DFT-r2SCAN gives NaTl6In7S14 (R-3) a ΔHf of -0.75 eV/atom.

DFT-r2SCAN predicts that Ca4NiO6 (R-3c) has a Ni–O nearest-neighbor distance of 1.91 Å and a Ca–O nearest-neighbor distance of 2.28 Å.

r2SCAN+U gives LiMn3(PO4)3 (C2/c) a Mn 3d electron count per atom (filled states) of 5.0, a centre of gravity of the occupied Mn 3d states with respect to the top of the valence band of -3.41 eV, a P 3p electron count per atom (filled states) of 1.0, a centre of gravity of the occupied P 3p states with respect to the top of the valence band of -6.28 eV, an O 2p electron count per atom (filled states) of 5.1 and a centre of gravity of the occupied O 2p states with respect to the top of the valence band of -4.06 eV.

r2SCAN+rVV10 predicts that cubic ErSb(100) on tetragonal TiSb2(101) has an interfacial work of separation of 1.19 J m-2, a shortest nearest-neighbor distance across the interface of 2.83 Å and a contact potential difference of -0.20 eV.

DFT-r2SCAN predicts that Ti3Pd2Al2 (R-3m) has a reflectance at 450 nm of 47 %, a reflectance at 550 nm of 52 %, a reflectance at 633 nm of 52 % and a reflectance at 650 nm of 52 %.

DFT-r2SCAN gives La3IrGe3 (C2/m) a mass density of 7.92 g cm⁻³.

DFT-r2SCAN gives Hf3MnRh2 (P4/mmm) a L* value of 74, an a* value of 2, a color parameter b* of -1 and a CIE 1976 a,b chroma of 2.

PET-OMAD-S (machine-learned potential) gives the ordered Mg0.4Cd0.2Zn0.4Te (1 0 0) surface (I-4m2) (film thickness 4.4 Å) a surface formation energy of 0.27 J m-2.

DD-RSH-CAM gives the Si_{B} defect in Sr7Hf(BO3)6 (R-3) an E(+/−) - E_VBM of 6.18 eV and an E_CBM - E(+/−) of 2.10 eV.

DFT-r2SCAN predicts that a dilute B solute on Ge's site in BaRu2Ge2 (Fddd) has a solution energy at the solubility limit of 0.73 eV and a ΔV of -13.6 Å³ per solute atom.

DFT-PBEsol predicts that RbVOBr3Cl (P1) has a cell volume per atom of 27.5 A^3/atom.

DFT-r2SCAN predicts that MnTiVSe2S2 (Cm) (remark: without LO-TO splitting) has a maximum zone-center phonon frequency (no LO-TO splitting) of 384 cm^-1.

PBEsol+DMFT at 300 K with a fixed double counting gives Co5Al4 (I4/mmm) (double counting: fixed, bands: pbesol, kelvin: 300) a magnetic-ion PDOS normalized to the total DOS at the poorer DMFT gap edge (0 when the gap is absent or determined by a wide band) of 0.00 %.

r2SCAN+rVV10 gives CdBi2 (Pa-3) a cell volume per atom of 30.9 A^3/atom.

DFT-HSE06 gives Ag2PbCdCl6 (R3) a lowest optical-branch frequency at the BZ center (negative for an imaginary mode) of 32.14 cm^-1.

r2SCAN+rVV10 predicts that Ba12Pt5In (C2/m) has a plasma frequency of 1.69 eV, a root-mean-square Fermi velocity of 2.95 ×10⁵ m/s, a figure of merit ρ0λ of 54.1 ×10⁻¹⁶ Ω m², a smallest principal plasma frequency of 1.51 eV, a maximum plasma frequency of 1.97 eV and a product of bulk resistivity and mean free path (ρ0λ) along the optimal axis of 40.7 ×10⁻¹⁶ Ω m².

DFT-r2SCAN predicts that La2CuIn3 (Pmm2) has a Fermi-level DOS projected onto La 5d orbitals (per eV per La atom) of 1.00, a Fermi-level DOS projected onto La 4f orbitals (per eV per La atom) of 0.075, a Fermi-level DOS projected onto Cu 3d orbitals (per eV per Cu atom) of 0.096, a Fermi-level DOS projected onto In 5s orbitals (per eV per In atom) of 0.013 and a Fermi-level DOS projected onto In 5p orbitals (per eV per In atom) of 0.34.

r2SCAN+rVV10 gives the YPO4(100) (zircon structure)/Rh(111) interface a film–substrate separation of 2.10 Å.

DFT-r2SCAN predicts that Li4Ge (P213) has an electron DOS effective mass of 1.2 m₀, an effective DOS Nc (T = 300 K) of 3.5e+19 cm^-3, a splitting between the lowest and second-lowest conduction bands of 0.06 eV, a mh* of 0.57 m₀, a valence-band density-of-states effective mass of 4.2 m₀ and a Nv at 300 K of 2.2e+20 cm^-3.

r2SCAN+rVV10 with HSE06 band edges gives tetragonal TmOI(001) grown on hexagonal WSe2(0001) (remark: 4f levels left out) a VBM of TmOI relative to WSe2 of -1.64 eV and a CBM of TmOI relative to WSe2 of 0.958 eV.

DFT-r2SCAN predicts that Cu2GaBSe4 (I-4) has a mass density of 5.63 g cm⁻³, a ΔE vs. competing phases of 36 meV atom⁻¹ and a cohesive energy (E_coh) of 3.74 eV/atom.

r2SCAN+rVV10 predicts that CdH10C8O12 (P-1) has an elastic stiffness constant C45 of -5.1 GPa, an elastic stiffness constant C46 of 0.3 GPa and an elastic stiffness constant C56 of 2.6 GPa.

DFT-PBEsol gives a (100)-oriented film of NiHfAs2 (slab thickness of about 10 Å, surface indexed in the ordered cell) a cell parameter a of 3.786 Å, a unit cell dimension b of 8.710 Å, a mean nearest-neighbour (NN) spacing of 2.491 Å and a distance between the outermost atomic planes of 7.971 Å.

r2SCAN+U gives Sr4Ca4Co5Fe3O24 (P1) a Bader volume averaged over Sr sites of 14.7 Å³, a Bader volume averaged over Ca sites of 11.6 Å³, a Bader volume averaged over Co sites of 6.9 Å³, a Bader volume averaged over Fe sites of 6.6 Å³ and a Bader volume averaged over O sites of 11.8 Å³.